DFT results

r2SCAN+D3(BJ) predicts that W4Se5STe2 (P1) has a formation energy of -0.51 eV/atom. r2SCAN predicts that Ba4Ag5Au2 (P2/m) has a formation energy of -0.39 eV/atom. r2SCAN predicts that Fe4Ru8Ga3Ge (R-3m) has a formation energy of -0.23 eV/atom. PBEsol predicts that Cu3Ag (Pmmn) has a formation energy of 0.09 eV/atom. PET-OMAD-S (machine-learned potential) predicts that HfTa4W5 (P4/mmm) has a formation energy of -0.02 eV/atom. r2SCAN+U gives Cu3CoAl2O6 (P63/mcm) a formation energy of -1.95 eV/atom. revPBE predicts that hexagonal perovskite Ba5Nb4O15 has a formation energy of -2.76 eV/atom. optB88-vdW gives In2Al3AsP4 (R3m) a formation energy of -0.49 eV/atom. r2SCAN gives Si2N3H (Cmc21) a formation energy of -1.09 eV/atom. r2SCAN+rVV10 predicts that In(NH3)F3 (Aem2) has a formation energy of -1.67 eV/atom. r2SCAN predicts that LaRhPd2Ga4 (R-3m) has a formation energy of -0.73 eV/atom. PBEsol gives Sb2S2Se (Pnnm) a formation energy of -0.21 eV/atom. r2SCAN gives CTiV (P-3m1) (4 + 4 superlattice) a formation energy of -0.64 eV/atom. r2SCAN+rVV10 predicts that CsAlTe2 (I-42d) has a formation energy of -0.95 eV/atom. AM05 predicts that Ba2CaAl2As4 (C2/m) (remark: doubtful: it includes the strain energy of another functional's geometry) has a formation energy of -0.93 eV/atom. PET-OMat-S (machine-learned potential) gives In4Al2AsSb5 (P3m1) a formation energy of -0.13 eV/atom.